First-principles data

Compound	Space group	Theory	Result
Sn₄SiGe₃	R3m	PET-OMat-S (machine-learned potential)	unit-cell volume (hexagonal axes, 24 atoms) 709.7 Å³
GaAlN2	Pmn21	GGA-PBE	volume of the unit cell 89.50 Å³; number of formula units Z 2
orthorhombic zinc germanium nitride	-	LAK	conventional cell volume 188.6 Å³; number of atoms in the cell 16; volume per atom 11.79 Å³
rutile-type iridium oxide	-	r²SCAN	cell volume V 63.66 Å³; number of atoms in the cell 6; volume per atom 10.61 Å³